DFT results

TiPd4Sn [C2/m, monoclinic] | DFT (r2SCAN) | Ti–Pd nearest-neighbor distance 2.75 Å | Pd–Sn nearest-neighbor distance 2.76 Å
MnCoPtGa [F-43m, cubic] | DFT (r2SCAN) | bare conduction-electron plasma energy E_p 5.64 eV | position of the lowest plasmon resonance 14.85 eV | solar energy absorption of an opaque layer 48 % | visible light transmittance of a 10 nm film 24 % | interband ε_2 averaged over 800–2500 nm 8.5
SrBa3S4 [Cmmm, orthorhombic] | DFT (r2SCAN) | calculated lowest direct bandgap 2.609 eV
Ni4GaB [Immm, orthorhombic] | DFT (r2SCAN) | interband contribution to ε_2 at 3 eV 7.6 | interband contribution to ε_2 at 5 eV 7.8
InGaZnO4 [P2/m, monoclinic], Ga vacancy defect neighboring a Li-on-Zn substitution, long-range-ordered alloy | DFT (r2SCAN) (remark: Li_Zn–v_Ga(0) can rearrange into a lower defect; Li_Zn–v_Ga can rearrange into a lower defect; the host may rearrange around v_Ga(0); v_Ga can rearrange into a lower defect) | binding energy E_b (Li_{Zn}⁰ + Vac_{Ga}⁰ ⇌ (Li_{Zn}–Vac_{Ga})⁰, energy released on pairing) 1.12 eV
RbCaBi [P4/nmm, tetragonal] | r2SCAN+rVV10 | average electron effective mass 0.19 m0
Al2RhSe5 [Pbam, orthorhombic] | r2SCAN+rVV10 | atomic volume 23 Å³ per atom
La4Ir [Cmce, orthorhombic] | DFT (r2SCAN) | magnetization M 0.1 Bohr magnetons per atom
hcp Y | rVV10 | elastic stiffness coefficient c33 83.2 GPa | elastic stiffness coefficient c44 25.1 GPa | elastic stiffness coefficient c66 28.6 GPa; vs measured: C33 76.9 GPa (hexagonal, single crystal, 298 K, adiabatic), C44 24.31 GPa (hcp, single crystal, 300 K), C66 24.7 GPa
CaZnPF [P4/nmm] | DFT (r2SCAN) | convex hull distance ΔE_hull 38 meV per atom | energy of cohesion 4.04 eV/atom | crystal density 3.94 g/cc
SrIrP [P2_13, cubic] | DFT (r2SCAN) | average partial charge on strontium by Bader partitioning 1.40 e | average partial charge on iridium by Bader partitioning -0.94 e | average partial charge on phosphorus by Bader partitioning -0.46 e
SrBiO2Cl [Cmcm, orthorhombic] | DFT (r2SCAN) | n-type DOS effective mass 1.3 m0 | effective density of states at the conduction band edge at 300 K 3.8e+19 cm^-3 | energy difference between the first and second conduction bands 0.52 eV | m_h 2.6 m0 | hole DOS mass m_dh 6.6 m0 | effective density of states for holes at T = 300 K 4.3e+20 cm^-3
Cu2Zn0.5Fe0.5GeS4 [I-42m], random alloy | DFT (r2SCAN) | formation enthalpy -0.5 eV/atom
LaRu [P6_3/mmc, hexagonal] | DFT (r2SCAN) | bare plasma frequency ω_pl 5.02 eV | √⟨v_F²⟩ 7.40 ×10⁵ m/s | ρλ 15.5 ×10⁻¹⁶ Ω m² | smallest intraband plasma frequency 3.12 eV | largest principal plasma frequency 7.50 eV | product of resistivity and electron mean free path along the most favourable axis 7.74 ×10⁻¹⁶ Ω m²
CsTl(BH4)2 [R-3m, rhombohedral] | r2SCAN shifted to the HSE06 gap + spin-orbit coupling | n_∞ 1.70 | electronic dielectric constant 2.89 | real refractive index (589 nm) 1.74 | long-wavelength birefringence 0.015 | Δn(589 nm) 0.017 | ν_d 29
BaSrCu2Se2F2 [P4mm] | DFT (r2SCAN) | mean Ba on-site force constant 105 N/m | mean Sr on-site force constant 94 N/m | mean Cu on-site force constant 31 N/m | mean Se on-site force constant 95 N/m | mean F on-site force constant 70 N/m
KInF4 [Pnma, orthorhombic] | DFT (r2SCAN) | convex hull distance ΔE_hull 1 meV per atom | energy of cohesion 4.06 eV/atom | crystal density 3.78 g/cc
LaMoO5 [P2_1/c, monoclinic], holes | HSE06 + spin-orbit coupling (remark: The holes are so heavy that they may hop rather than move in bands, which the calculation assumes) | thermoelectric power at 600 K and a carrier density of 1e+18 cm⁻³ 782 uV/K | thermoelectric power at 600 K and a carrier density of 1e+19 cm⁻³ 584 uV/K | thermoelectric power at 600 K and a carrier density of 1e+20 cm⁻³ 384 uV/K | thermoelectric power at 600 K and a carrier density of 1e+21 cm⁻³ 176 uV/K
CaMg2SbAs [P3m1, trigonal] | PET-OMAD-S (machine-learned potential) | bulk modulus B 45 GPa
SrCaAlVO6 [F-43m] | DFT (r2SCAN) | atomic volume 11 Å³ per atom
ZrAuGa [F-43m, cubic] | hybrid DFT (HSE06) | Poisson's ratio ν_H in the Hill approximation 0.305 | longitudinal acoustic velocity (polycrystalline average) 4.614 km/s | polycrystalline shear wave velocity 2.446 km/s | elastic Debye temperature θ_D 297.7 K
Sn3GeO8 [C2/c, monoclinic] | DFT (r2SCAN) | magnetization M 0.0 Bohr magnetons per atom
Li3Bi [P6_3/mmc, hexagonal] | r2SCAN+rVV10 | formation enthalpy -0.6 eV/atom; vs measured: Li3Bi (Fm-3m): formation enthalpy -232.3 kJ/mol
Cu4InAl [F-43m, cubic] | DFT (r2SCAN) | DOS at the Fermi level 0.22 per eV per atom
K2Al2Sb2O7 [P-3m1], at 300 K | DFT (r2SCAN) | cutoff frequency for 50% of the phonon heat transport 62 cm-1
HoIr [Pm-3m, cubic] | DFT (r2SCAN) | number of 5d electrons per holmium atom in filled states 2.2 | barycentre of the filled part of the Ho 5d band referenced to the Fermi energy -3.09 eV | number of 5d electrons per iridium atom in filled states 8.1 | barycentre of the filled part of the Ir 5d band referenced to the Fermi energy -2.73 eV
Hg3MgZn3Se7 [P1, triclinic] | DFT-PBEsol | directional harmonic mean hole mass ⟨1/m_h*⟩⁻¹ 0.106 m0 | G_VRH 19.34 GPa | aggregate Young's modulus Y (VRH) 52.01 GPa | highest Γ-point phonon frequency of the simulation cell 283.7 cm-1 | excess enthalpy over a mechanical mixture of R3 Hg3Zn4Se7 and R3 Hg3Mg4Se7 1.778 meV per atom | Poisson's ratio ν_H in the Hill approximation 0.344
MgCoGaO4 [P4_122, tetragonal], 600 K | r2SCAN+U | cutoff frequency for 50% of the phonon heat transport 95 cm-1 | cutoff frequency for 90% of the phonon heat transport 198 cm-1
Mn2NiIr [I-4m2, tetragonal] | DFT (r2SCAN) | magnitude of m_s(Mn) with SOC 3.56 Bohr magnetons | magnitude of m_s(Ni) with SOC 0.29 Bohr magnetons | magnitude of m_s(Ir) with SOC 0.15 Bohr magnetons
RuAsP [Pmn2_1, orthorhombic] | DFT (r2SCAN) | single-crystal elastic constant C11 296 GPa | single-crystal elastic constant C12 45.2 GPa | single-crystal elastic constant C13 118 GPa | single-crystal elastic constant C22 434 GPa | single-crystal elastic constant C23 111 GPa | single-crystal elastic constant C33 367 GPa
YPd4Sn [C2/m, monoclinic] | DFT (r2SCAN) | zz component of the Y electric-field-gradient tensor in its principal axis system 2.14 ×10²¹ V/m² | EFG asymmetry (Y) 0.84 | zz component of the Sn electric-field-gradient tensor in its principal axis system -8.91 ×10²¹ V/m² | EFG asymmetry (Sn) 0.31
SrBi3O6 [R-3, rhombohedral] | DFT (r2SCAN) (remark: only rough, in a semimetal) | principal plasma energy ratio ħω_p,mid/ħω_p,max 0.16